Simulation summary

[PET-OMat-S (machine-learned potential)] luzonite AlGa3As4 (P-43m): volume of the unit cell = 190.0 Å³, number of formula units Z = 1